Calculated properties

Si2ON2 [Cmc21], temperature: 300 by self-consistent phonons (a learned potential corrected by r²SCAN+rVV10, on DFT's structure as the potential relaxed it when warm) → SCPH phonon free energy at 300 K using a machine-learned potential corrected to r2SCAN 100.9 meV atom⁻¹, vibrational entropy at 300 K from SCPH with an r2SCAN-corrected machine-learning potential 50.5 J/(mol K), SCPH stabilisation temperature with a machine-learned force field corrected to the r2SCAN level 0.0 K, anharmonicity measure σ^A at 300 K without zero-point motion (SCPH, r2SCAN-corrected potential) 0.13; vs experiment: standard entropy 44.26 J/(mol K) (sinoite, 298.15 K)